DFT results

Within r2SCAN+rVV10 shifted to the HSE06 gap, Cs2KLaBr6 (P2_1/c, monoclinic) is found to have a direct absorption onset at α = 1 μm⁻¹ of 5.91 eV, a calculated E_onset − Eg of 0.08 eV, a direct absorption onset at α = 10 μm⁻¹ of 5.96 eV, an α_direct at λ = 589 nm of 0.00 per μm and a η_max of an ideal 0.5 μm thick solar cell (direct transitions only) of 0.0 %.
C12H12CdI2N2 (C2/c, monoclinic) was studied in r2SCAN+rVV10 shifted to the HSE06 gap, where its direct absorption onset at α = 1 μm⁻¹ equals 2.99 eV, its calculated E_onset − Eg equals 0.00 eV, its direct absorption onset at α = 10 μm⁻¹ equals 3.05 eV, its α_direct at λ = 589 nm equals 0.00 per μm and its η_max of an ideal 0.5 μm thick solar cell (direct transitions only) equals 4.7 %.
Within r2SCAN shifted to the HSE06 gap, NaUO2(AsO4) (P-1, triclinic) is found to have a direct absorption onset at α = 1 μm⁻¹ of 4.67 eV, a calculated E_onset − Eg of 0.29 eV, a direct absorption onset at α = 10 μm⁻¹ of 5.38 eV, an α_direct at λ = 589 nm of 0.00 per μm and a η_max of an ideal 0.5 μm thick solar cell (direct transitions only) of 0.0 %.
C30H22Co2N4O10 (P-1, triclinic) was studied in r2SCAN+rVV10 shifted to the HSE06 gap, where its direct absorption onset at α = 1 μm⁻¹ equals 3.47 eV, its calculated E_onset − Eg equals 0.02 eV, its direct absorption onset at α = 10 μm⁻¹ equals 3.49 eV, its α_direct at λ = 589 nm equals 0.00 per μm and its η_max of an ideal 0.5 μm thick solar cell (direct transitions only) equals 0.9 %.
C14H18BrF2NO3 (P21) was studied in r2SCAN+rVV10 shifted to the HSE06 gap, where its direct absorption onset at α = 1 μm⁻¹ equals 5.41 eV, its calculated E_onset − Eg equals 0.11 eV, its direct absorption onset at α = 10 μm⁻¹ equals 5.50 eV, its α_direct at λ = 589 nm equals 0.00 per μm and its η_max of an ideal 0.5 μm thick solar cell (direct transitions only) equals 0.0 %.
Within r2SCAN+rVV10 shifted to the HSE06 gap, C11H12ClNO4S (P-1, triclinic) is found to have a direct absorption onset at α = 1 μm⁻¹ of 3.78 eV, a calculated E_onset − Eg of 0.06 eV, a direct absorption onset at α = 10 μm⁻¹ of 3.95 eV, an α_direct at λ = 589 nm of 0.00 per μm and a η_max of an ideal 0.5 μm thick solar cell (direct transitions only) of 0.3 %.
NaTb(SO4)2·H2O (P3_121, trigonal) was studied in r2SCAN shifted to the HSE06 gap (remark: 4f levels left out), where its direct absorption onset at α = 1 μm⁻¹ equals 8.45 eV, its calculated E_onset − Eg equals 0.58 eV, its direct absorption onset at α = 10 μm⁻¹ equals 8.60 eV, its α_direct at λ = 589 nm equals 0.00 per μm and its η_max of an ideal 0.5 μm thick solar cell (direct transitions only) equals 0.0 %.
MgNiSnO(PO4)2 (Pnma, orthorhombic) was studied in r2SCAN+U shifted to the HSE06 gap, where its direct absorption onset at α = 1 μm⁻¹ equals 5.86 eV, its calculated E_onset − Eg equals 1.24 eV, its direct absorption onset at α = 10 μm⁻¹ equals 6.40 eV, its α_direct at λ = 589 nm equals 0.00 per μm and its η_max of an ideal 0.5 μm thick solar cell (direct transitions only) equals 0.0 %.
Within r2SCAN+U shifted to the HSE06 gap, V2O3F3 (P1, triclinic) is found to have a direct absorption onset at α = 1 μm⁻¹ of 2.95 eV, a calculated E_onset − Eg of 0.02 eV, a direct absorption onset at α = 10 μm⁻¹ of 3.03 eV, an α_direct at λ = 589 nm of 0.00 per μm and a η_max of an ideal 0.5 μm thick solar cell (direct transitions only) of 5.1 %.
C10H6O6 (C2/c, monoclinic) was studied in r2SCAN+rVV10 shifted to the HSE06 gap, where its direct absorption onset at α = 1 μm⁻¹ equals 3.24 eV, its calculated E_onset − Eg equals 0.02 eV, its direct absorption onset at α = 10 μm⁻¹ equals 3.29 eV, its α_direct at λ = 589 nm equals 0.00 per μm and its η_max of an ideal 0.5 μm thick solar cell (direct transitions only) equals 2.5 %.
MgCr2O6 (C2/m) was studied in r2SCAN+U shifted to the HSE06 gap, where its direct absorption onset at α = 1 μm⁻¹ equals 3.04 eV, its calculated E_onset − Eg equals 0.47 eV, its direct absorption onset at α = 10 μm⁻¹ equals 3.16 eV, its α_direct at λ = 589 nm equals 0.00 per μm and its η_max of an ideal 0.5 μm thick solar cell (direct transitions only) equals 3.3 %.
Within r2SCAN+U+rVV10 shifted to the HSE06 gap, Mn2BrF3 (P-3m1) is found to have a direct absorption onset at α = 1 μm⁻¹ of 5.29 eV, a calculated E_onset − Eg of 0.98 eV, a direct absorption onset at α = 10 μm⁻¹ of 6.67 eV, an α_direct at λ = 589 nm of 0.00 per μm and a η_max of an ideal 0.5 μm thick solar cell (direct transitions only) of 0.0 %.
Within r2SCAN+U shifted to the HSE06 gap, NiSn(PO4)2 (P21/m) is found to have a direct absorption onset at α = 1 μm⁻¹ of 5.21 eV, a calculated E_onset − Eg of 0.64 eV, a direct absorption onset at α = 10 μm⁻¹ of 5.93 eV, an α_direct at λ = 589 nm of 0.00 per μm and a η_max of an ideal 0.5 μm thick solar cell (direct transitions only) of 0.0 %.
MgIn2HfO6 (R3) was studied in r2SCAN shifted to the HSE06 gap, where its direct absorption onset at α = 1 μm⁻¹ equals 4.27 eV, its calculated E_onset − Eg equals 0.09 eV, its direct absorption onset at α = 10 μm⁻¹ equals 5.04 eV, its α_direct at λ = 589 nm equals 0.00 per μm and its η_max of an ideal 0.5 μm thick solar cell (direct transitions only) equals 0.0 %.
Within r2SCAN shifted to the HSE06 gap, KThP3O10 (P2_12_12_1, orthorhombic) is found to have a direct absorption onset at α = 1 μm⁻¹ of 7.27 eV, a calculated E_onset − Eg of 0.04 eV, a direct absorption onset at α = 10 μm⁻¹ of 7.37 eV, an α_direct at λ = 589 nm of 0.00 per μm and a η_max of an ideal 0.5 μm thick solar cell (direct transitions only) of 0.0 %.
Within r2SCAN shifted to the HSE06 gap, Sr2BrClF2 (P4mm, tetragonal) is found to have a direct absorption onset at α = 1 μm⁻¹ of 7.17 eV, a calculated E_onset − Eg of 0.29 eV, a direct absorption onset at α = 10 μm⁻¹ of 7.68 eV, an α_direct at λ = 589 nm of 0.00 per μm and a η_max of an ideal 0.5 μm thick solar cell (direct transitions only) of 0.0 %.